When Zn_Ga in CdGa2O4 (cadmium gallate) (P-42m, no. 111) (1 of 8 replaced) is calculated with r2SCAN, the net spin moment of the cell is 1 μB and the largest spin moment on one atom is 0.157 μB.

When Hf2NbS10Zr2 (P3m1, no. 156) (P = 2 GPa) is calculated with r2SCAN+D3(BJ), the density of states within about 0.4 eV of the Fermi level is 0.195 states/eV per atom.

We ran r2SCAN on I_As⁰ in AsCd4ISe2 (I-42m, no. 121) (supercell of 32 atoms) and found that its mean outward shift of the defect site's first shell of neighbours is 0.458 Å and its largest shift of a host atom is 0.461 Å.

We ran r2SCAN+rVV10 on the (210) surface of InTe (Pm-3m) (ending in half a plane of In over Te) and found that its work function is 4.96 eV.